## Cd2PbSe3 (Imm2)
PET-OMAD-S (machine-learned potential) results
cell volume: 375.7 Å³
number of formula units Z: 2
volume per atom: 31.31 Å³

## Ru2LaAs2 (I4/mmm)
DFT (r2SCAN) results
volume of the unit cell: 190.8 Å³
number of formula units Z: 2

## Cd2Rb2TeSe2 (C2/m)
r2SCAN+rVV10 results
volume of the unit cell (14 atoms): 485.7 Å³

## RbAsS3 (Immm)
DFT (r2SCAN) results
conventional cell volume (Z = 4): 590.8 Å³